First-principles data

Compound & Symmetry & Functional & Result \\
\hline
Rb2NaOBr & P4/mmm & r2SCAN+rVV10 & average Bader volume of Rb 28.5 Å³; average Bader volume of Na 11.9 Å³; average Bader volume of O 23.2 Å³; average Bader volume of Br 46.0 Å³ \\
C5H8N2 & P21/c & r2SCAN+rVV10 & average Bader volume of C 9.8 Å³; average Bader volume of H 6.2 Å³; average Bader volume of N 13.5 Å³ \\
MnMoF6 & P-1 & r2SCAN+U & average Bader volume of Mn 9.9 Å³; average Bader volume of Mo 10.5 Å³; average Bader volume of F 15.4 Å³ \\
cubic yttrium sesquioxide & No. 206 & r²SCAN & average Bader volume of Y 12.9 Å³; average Bader volume of O 16.3 Å³ \\
La3MgO (lanthanum magnesium oxide) & No. 221 & r2SCAN+rVV10 & average Bader volume of La 30.1 Å³; average Bader volume of Mg 29.8 Å³; average Bader volume of O 12.6 Å³ \\
intermetallic GdMgNi4 & No. 216 & r²SCAN & average Bader volume of Gd 16.3 Å³; average Bader volume of Mg 6.0 Å³; average Bader volume of Ni 15.5 Å³ \\
intermetallic Sc6FeIn2 & No. 189 & r²SCAN & average Bader volume of Sc 14.4 Å³; average Bader volume of Fe 35.8 Å³; average Bader volume of In 40.1 Å³ \\
Zn2Ti2SnO7 & Cmc21 & r²SCAN & average Bader volume of Zn 10.5 Å³; average Bader volume of Ti 8.4 Å³; average Bader volume of Sn 20.6 Å³; average Bader volume of O 15.1 Å³ \\
intermetallic Ti2RuIr & No. 123 & r²SCAN & average Bader volume of Ti 9.0 Å³; average Bader volume of Ru 19.0 Å³; average Bader volume of Ir 21.6 Å³ \\
Ca2AuAs2 (calcium gold arsenide) & No. 12 & r²SCAN & average Bader volume of Ca 14.4 Å³; average Bader volume of Au 27.6 Å³; average Bader volume of As 30.9 Å³ \\
CaRuO4 (calcium ruthenium oxide) & No. 60 & r²SCAN & average Bader volume of Ca 12.0 Å³; average Bader volume of Ru 9.8 Å³; average Bader volume of O 14.3 Å³ \\
In6I5Cl & C2/m & r2SCAN+rVV10 & average Bader volume of In 30.1 Å³; average Bader volume of I 46.4 Å³; average Bader volume of Cl 29.8 Å³ \\